{"compound": "LaIrCuZn", "space_group": "R3m", "method": "DFT (PBEsol)", "frequency of the lowest Γ-point optical mode (negative values denote imaginary frequencies) [cm-1]": 73.24}
{"compound": "MgHgSe2", "space_group": "R3m", "method": "DFT (PBEsol)", "frequency of the lowest Γ-point optical mode (negative values denote imaginary frequencies) [cm-1]": 31.51, "phonon thermal conductivity κph in the plane normal to c at 300 K [W/mK]": 2.687}
{"compound": "LuBiO4", "space_group": "C2/c", "system": "constrained to the ScBiO4 lattice", "method": "DFT (PBEsol)", "frequency of the lowest Γ-point optical mode (negative values denote imaginary frequencies) [cm-1]": 76.09}
{"compound": "SnB2TiS6", "space_group": "R-3", "system": "+1% isotropic strain within the (0001) plane", "method": "hybrid DFT (HSE06)", "frequency of the lowest Γ-point optical mode (negative values denote imaginary frequencies) [cm-1]": 18.07}
{"compound": "delafossite CuAlO2", "space_group": "R-3m", "system": "-2% uniaxial strain along [0001]", "method": "DFT (PBEsol)", "frequency of the lowest Γ-point optical mode (negative values denote imaginary frequencies) [cm-1]": 149.4, "orientation-averaged phonon thermal conductivity at 300 K [W/mK]": 59.85, "phonon thermal conductivity κph in the plane normal to c at 300 K [W/mK]": 54.20, "κph ∥ c at 300 K [W/mK]": 71.17, "average κL at 300 K (isotopically pure) [W/mK]": 60.80, "expt.": "unstrained CuAlO2 (delafossite, R-3m): thermal conductivity 3.5 W/(m K) (298 K), thermal conductivity 3.5 W/(m K) (298 K, bulk material)"}
{"compound": "Y4AsP2Se", "space_group": "P2/m", "system": "+0.75% isotropic strain within the (001) plane", "method": "DFT (PBEsol)", "frequency of the lowest Γ-point optical mode (negative values denote imaginary frequencies) [cm-1]": 101.5}
{"compound": "NiGaP", "space_group": "F-43m", "method": "BLYP", "frequency of the lowest Γ-point optical mode (negative values denote imaginary frequencies) [cm-1]": 175.7}
{"compound": "Ca2VN3", "space_group": "C2/c", "system": "constrained to the Ca2NbN3 lattice", "method": "PET-OMat-S+D3(BJ) (machine-learned potential)", "frequency of the lowest Γ-point optical mode (negative values denote imaginary frequencies) [cm-1]": -238.2}
{"compound": "LuGa2N3", "space_group": "Imm2", "method": "SevenNet-0+D3(BJ) (machine-learned potential)", "frequency of the lowest Γ-point optical mode (negative values denote imaginary frequencies) [cm-1]": 109.2}
{"compound": "Mg2BN2Cl", "space_group": "C2/c", "method": "DFT (PBEsol)", "frequency of the lowest Γ-point optical mode (negative values denote imaginary frequencies) [cm-1]": 55.27, "⟨ε∞⟩": 3.421, "long-wavelength refractive index n∞ averaged over polarisation directions": 1.850}
{"compound": "Li2AgBiBr6", "space_group": "R3", "method": "DFT (PBEsol)", "frequency of the lowest Γ-point optical mode (negative values denote imaginary frequencies) [cm-1]": 40.01, "⟨ε∞⟩": 5.115, "long-wavelength refractive index n∞ averaged over polarisation directions": 2.262, "birefringence n∥ − n⊥ relative to the optic axis": 0.006}
{"compound": "FrFeF6", "space_group": "R-3m", "system": "constrained to the FrRuF6 lattice", "method": "hybrid DFT (HSE06)", "frequency of the lowest Γ-point optical mode (negative values denote imaginary frequencies) [cm-1]": 20.97}
{"compound": "La2Cr2CSi2", "space_group": "I4/mmm", "method": "PET-OMat-S (machine-learned potential)", "frequency of the lowest Γ-point optical mode (negative values denote imaginary frequencies) [cm-1]": 110.4}
{"compound": "GaClBr2", "space_group": "P1", "system": "constrained to the InClBr2 lattice", "method": "rVV10", "frequency of the lowest Γ-point optical mode (negative values denote imaginary frequencies) [cm-1]": 50.35}
{"compound": "ScC3O6H3", "space_group": "R3m", "method": "DFT (r2SCAN)", "frequency of the lowest Γ-point optical mode (negative values denote imaginary frequencies) [cm-1]": 135.8, "⟨ε∞⟩": 3.385, "long-wavelength refractive index n∞ averaged over polarisation directions": 1.840, "birefringence n∥ − n⊥ relative to the optic axis": -0.044}
{"compound": "NaAg2AlCl6", "space_group": "Fm-3m", "method": "PET-MAD-S 1.6 (machine-learned potential)", "frequency of the lowest Γ-point optical mode (negative values denote imaginary frequencies) [cm-1]": -133.7}
{"compound": "Ti4N4At3Br", "space_group": "Fmm2", "system": "constrained to the Hf4N4At3Br lattice", "method": "rVV10", "frequency of the lowest Γ-point optical mode (negative values denote imaginary frequencies) [cm-1]": 35.59}
{"compound": "Ga2Te5 (digallium pentatelluride)", "space_group": "I4/m", "system": "+1.2% axial strain in the [001] direction", "method": "DFT (r2SCAN)", "frequency of the lowest Γ-point optical mode (negative values denote imaginary frequencies) [cm-1]": 65.31, "⟨ε∞⟩": 12.05, "long-wavelength refractive index n∞ averaged over polarisation directions": 3.471}
{"compound": "ScLiTe2", "space_group": "R3m", "method": "DFT (PBEsol)", "frequency of the lowest Γ-point optical mode (negative values denote imaginary frequencies) [cm-1]": 77.82}
{"compound": "Mn5FeCo4", "space_group": "P4/mmm", "method": "MEAM (force field)", "frequency of the lowest Γ-point optical mode (negative values denote imaginary frequencies) [cm-1]": 78.85}
{"compound": "TiMoZn4", "space_group": "F-43m", "method": "DFT (PBEsol)", "frequency of the lowest Γ-point optical mode (negative values denote imaginary frequencies) [cm-1]": 84.71, "EPC constant λ": 0.227, "conduction-electron mean free path at 300 K [nm]": 6.154}
{"compound": "VTaGe4", "space_group": "C2/m", "method": "DFT (r2SCAN)", "frequency of the lowest Γ-point optical mode (negative values denote imaginary frequencies) [cm-1]": 131.8}
{"compound": "Ba2Au3Ge", "space_group": "Pmm2", "method": "DFT (r2SCAN)", "frequency of the lowest Γ-point optical mode (negative values denote imaginary frequencies) [cm-1]": 45.46}
{"compound": "K4PdAs2", "space_group": "R-3m", "method": "PET-OMAD-S (machine-learned potential)", "frequency of the lowest Γ-point optical mode (negative values denote imaginary frequencies) [cm-1]": 42.63}
{"compound": "Pd3FeCu2", "space_group": "P4/mmm", "method": "DFT (r2SCAN)", "frequency of the lowest Γ-point optical mode (negative values denote imaginary frequencies) [cm-1]": 104.5}
{"compound": "C40 CrSi2", "space_group": "P6222", "system": "+4.5% uniaxial strain along [11-20], other dimensions held", "method": "hybrid DFT (HSE06)", "frequency of the lowest Γ-point optical mode (negative values denote imaginary frequencies) [cm-1]": 207.7}
{"compound": "SrMgPt2Ga4", "space_group": "Amm2", "method": "DFT (PBEsol)", "frequency of the lowest Γ-point optical mode (negative values denote imaginary frequencies) [cm-1]": 59.92, "EPC constant λ": 0.438, "conduction-electron mean free path at 300 K [nm]": 7.525}
{"compound": "InGa5P3Sb3", "space_group": "P3m1", "method": "DFT (r2SCAN)", "frequency of the lowest Γ-point optical mode (negative values denote imaginary frequencies) [cm-1]": 29.09}
{"compound": "Au2HgSiSSe3", "space_group": "Cm", "method": "DFT (r2SCAN)", "frequency of the lowest Γ-point optical mode (negative values denote imaginary frequencies) [cm-1]": 17.54}
{"compound": "ordered Hg0.5Zn0.5S", "space_group": "P63mc", "method": "PET-OMat-S (machine-learned potential)", "frequency of the lowest Γ-point optical mode (negative values denote imaginary frequencies) [cm-1]": 25.55}
{"compound": "Ag2TeI4", "space_group": "I4/m", "system": "-0.8% biaxial strain in the (100) plane", "method": "MACE-MPA-0 (machine-learned potential)", "frequency of the lowest Γ-point optical mode (negative values denote imaginary frequencies) [cm-1]": 32.53}
{"compound": "YLaInSn", "space_group": "F-43m", "system": "constrained to the CaLaInSn lattice", "method": "DFT (r2SCAN)", "frequency of the lowest Γ-point optical mode (negative values denote imaginary frequencies) [cm-1]": 99.28}